Pt4GaSi in P4/mmm / r²SCAN / bare Drude plasma energy 6.16 eV / lowest plasmon energy 20.62 eV / plasmonic figure of merit −ε′/ε″ at 633 nm 0.30 / absorptance averaged over the solar spectrum in the opaque limit 36 % / light transmittance τv of a 10 nm layer 21 % / hyperbolic spectral bandwidth Δ(ħω) 0.00 eV
Dy2Pt7In16 in Cmmm / r²SCAN / bare Drude plasma energy 4.04 eV / smallest eigenvalue of the unscreened plasma frequency tensor 2.72 eV / lowest plasmon energy 12.95 eV / absorptance averaged over the solar spectrum in the opaque limit 37 % / light transmittance τv of a 10 nm layer 20 % / hyperbolic spectral bandwidth Δ(ħω) 0.00 eV
Ta8Al7 in P4_2/mnm / r²SCAN / bare Drude plasma energy 2.16 eV / smallest eigenvalue of the unscreened plasma frequency tensor 2.05 eV / lowest plasmon energy 19.36 eV / absorptance averaged over the solar spectrum in the opaque limit 40 % / light transmittance τv of a 10 nm layer 19 % / hyperbolic spectral bandwidth Δ(ħω) 0.00 eV
Mo5Cr3 in Cmmm / r²SCAN / bare Drude plasma energy 6.12 eV / smallest eigenvalue of the unscreened plasma frequency tensor 5.88 eV / lowest plasmon energy 11.00 eV / absorptance averaged over the solar spectrum in the opaque limit 36 % / light transmittance τv of a 10 nm layer 13 % / hyperbolic spectral bandwidth Δ(ħω) 0.00 eV
La2Mg6Ag in C2/m / r²SCAN / bare Drude plasma energy 2.87 eV / smallest eigenvalue of the unscreened plasma frequency tensor 2.49 eV / lowest plasmon energy 10.71 eV / plasmonic figure of merit −ε′/ε″ at 633 nm 0.49 / absorptance averaged over the solar spectrum in the opaque limit 37 % / light transmittance τv of a 10 nm layer 28 %
La2PdSi in P21/m / r²SCAN / bare Drude plasma energy 2.07 eV / smallest eigenvalue of the unscreened plasma frequency tensor 1.89 eV / lowest plasmon energy 12.47 eV / absorptance averaged over the solar spectrum in the opaque limit 49 % / light transmittance τv of a 10 nm layer 29 % / hyperbolic spectral bandwidth Δ(ħω) 0.00 eV
Sc6MgSn in P4/mmm / r²SCAN / bare Drude plasma energy 2.70 eV / smallest eigenvalue of the unscreened plasma frequency tensor 2.36 eV / lowest plasmon energy 13.20 eV / plasmonic figure of merit −ε′/ε″ at 633 nm 0.27 / absorptance averaged over the solar spectrum in the opaque limit 44 % / light transmittance τv of a 10 nm layer 39 %
CaIr2Zn4 in I4/mmm / r²SCAN / bare Drude plasma energy 4.54 eV / smallest eigenvalue of the unscreened plasma frequency tensor 4.01 eV / lowest plasmon energy 14.63 eV / plasmonic figure of merit −ε′/ε″ at 633 nm 0.56 / absorptance averaged over the solar spectrum in the opaque limit 37 % / light transmittance τv of a 10 nm layer 45 %
CaScMg2 in P4/mmm / r²SCAN / bare Drude plasma energy 4.34 eV / smallest eigenvalue of the unscreened plasma frequency tensor 3.75 eV / lowest plasmon energy 10.67 eV / plasmonic figure of merit −ε′/ε″ at 633 nm 0.20 / absorptance averaged over the solar spectrum in the opaque limit 39 % / light transmittance τv of a 10 nm layer 34 %
Sr2PdGa3Al4 in P-4m2 / r²SCAN / bare Drude plasma energy 4.44 eV / smallest eigenvalue of the unscreened plasma frequency tensor 2.72 eV / lowest plasmon energy 13.05 eV / absorptance averaged over the solar spectrum in the opaque limit 42 % / light transmittance τv of a 10 nm layer 17 % / hyperbolic spectral bandwidth Δ(ħω) 0.00 eV
PtTi3N2 in P6_3/mmc / r²SCAN / bare Drude plasma energy 3.90 eV / smallest eigenvalue of the unscreened plasma frequency tensor 3.30 eV / lowest plasmon energy 12.83 eV / plasmonic figure of merit −ε′/ε″ at 633 nm 0.35 / absorptance averaged over the solar spectrum in the opaque limit 37 % / light transmittance τv of a 10 nm layer 25 %
Nb12IrGa3 in Pmmm / r²SCAN / bare Drude plasma energy 2.97 eV / smallest eigenvalue of the unscreened plasma frequency tensor 2.60 eV / lowest plasmon energy 20.05 eV / plasmonic figure of merit −ε′/ε″ at 633 nm 0.18 / absorptance averaged over the solar spectrum in the opaque limit 34 % / light transmittance τv of a 10 nm layer 15 %
Ni9CuZn2 in P4/mmm / r²SCAN / bare Drude plasma energy 5.31 eV / smallest eigenvalue of the unscreened plasma frequency tensor 5.25 eV / lowest plasmon energy 10.96 eV / plasmonic figure of merit −ε′/ε″ at 633 nm 0.61 / absorptance averaged over the solar spectrum in the opaque limit 29 % / light transmittance τv of a 10 nm layer 26 %
Zr6WIr5 in Immm / r²SCAN / bare Drude plasma energy 4.27 eV / smallest eigenvalue of the unscreened plasma frequency tensor 3.96 eV / lowest plasmon energy 12.05 eV / plasmonic figure of merit −ε′/ε″ at 633 nm 0.06 / absorptance averaged over the solar spectrum in the opaque limit 40 % / light transmittance τv of a 10 nm layer 22 %
SnBi2 in C2/m / r2SCAN+rVV10 / bare Drude plasma energy 8.95 eV / smallest eigenvalue of the unscreened plasma frequency tensor 7.89 eV / lowest plasmon energy 5.12 eV / plasmonic figure of merit −ε′/ε″ at 633 nm 5.9 / absorptance averaged over the solar spectrum in the opaque limit 5 % / light transmittance τv of a 10 nm layer 23 %
ordered Ta2W0.5Mo2.5 in P4/mmm / r²SCAN / bare Drude plasma energy 7.33 eV / smallest eigenvalue of the unscreened plasma frequency tensor 6.85 eV / lowest plasmon energy 11.69 eV / plasmonic figure of merit −ε′/ε″ at 633 nm 0.18 / absorptance averaged over the solar spectrum in the opaque limit 35 % / light transmittance τv of a 10 nm layer 23 %
Rh3BSb in P-1 / r²SCAN / bare Drude plasma energy 2.90 eV / smallest eigenvalue of the unscreened plasma frequency tensor 2.05 eV / lowest plasmon energy 20.97 eV / absorptance averaged over the solar spectrum in the opaque limit 44 % / light transmittance τv of a 10 nm layer 24 % / hyperbolic spectral bandwidth Δ(ħω) 0.00 eV
TiVMoRh in F-43m / r²SCAN / bare Drude plasma energy 3.27 eV / lowest plasmon energy 10.74 eV / plasmonic figure of merit −ε′/ε″ at 633 nm 0.13 / absorptance averaged over the solar spectrum in the opaque limit 33 % / light transmittance τv of a 10 nm layer 9 % / average interband contribution to Im(ε) in the 800–2500 nm range 56
Y3InSe2 in Immm / r2SCAN+rVV10 / bare Drude plasma energy 2.88 eV / smallest eigenvalue of the unscreened plasma frequency tensor 2.58 eV / lowest plasmon energy 13.79 eV / absorptance averaged over the solar spectrum in the opaque limit 54 % / light transmittance τv of a 10 nm layer 38 % / hyperbolic spectral bandwidth Δ(ħω) 0.00 eV
ScHf2Ni2 in P4/mbm / r²SCAN / bare Drude plasma energy 2.70 eV / lowest plasmon energy 14.78 eV / plasmonic figure of merit −ε′/ε″ at 633 nm 0.37 / absorptance averaged over the solar spectrum in the opaque limit 40 % / light transmittance τv of a 10 nm layer 28 % / hyperbolic spectral bandwidth Δ(ħω) 0.00 eV
Mg2NbB6 in P6/mmm / r²SCAN / bare Drude plasma energy 4.26 eV / smallest eigenvalue of the unscreened plasma frequency tensor 1.97 eV / lowest plasmon energy 21.37 eV / absorptance averaged over the solar spectrum in the opaque limit 54 % / hyperbolic spectral bandwidth Δ(ħω) 0.77 eV
Pd2Ag2Zn in I4/mmm / r²SCAN / bare Drude plasma energy 6.96 eV / plasmonic figure of merit −ε′/ε″ at 633 nm 0.48 / absorptance averaged over the solar spectrum in the opaque limit 31 % / light transmittance τv of a 10 nm layer 32 % / hyperbolic spectral bandwidth Δ(ħω) 0.00 eV / average interband contribution to Im(ε) in the 800–2500 nm range 18
Ca4Ni3Ga in Pmm2 / r²SCAN / bare Drude plasma energy 3.12 eV / smallest eigenvalue of the unscreened plasma frequency tensor 1.41 eV / lowest plasmon energy 7.05 eV / plasmonic figure of merit −ε′/ε″ at 633 nm 0.27 / absorptance averaged over the solar spectrum in the opaque limit 42 % / light transmittance τv of a 10 nm layer 33 %
Ti2CoPt in P4/mmm / r²SCAN / bare Drude plasma energy 3.74 eV / smallest eigenvalue of the unscreened plasma frequency tensor 2.32 eV / lowest plasmon energy 13.61 eV / plasmonic figure of merit −ε′/ε″ at 633 nm 0.00 / absorptance averaged over the solar spectrum in the opaque limit 41 % / light transmittance τv of a 10 nm layer 25 %